formula	symmetry	case	theory	electronic heat capacity coefficient γ [mJ/(mol K²)]
TaMo2	Fd-3m, no. 227	in the unit cell of TaV2	PBEsol+DMFT	9.768